Computed values

Formula, Symmetry, Functional, Result
Br2CaSr, R-3m, HSE06, unit cell volume (hexagonal axes) 529.2 Å³; number of formula units Z 3
CoPtNi, Imm2, SevenNet-l3i5 (machine-learned potential), cell volume V (Z = 2) 75.22 Å³; volume per atom 12.54 Å³
CaAg2In5, Immm, r2SCAN, cell volume 391.0 Å³; number of atoms in the cell 16
Ba8Ca8F56Mo7Po, P1, r2SCAN+U, cell volume (Z = 1) 1222 Å³; volume per atom 15.28 Å³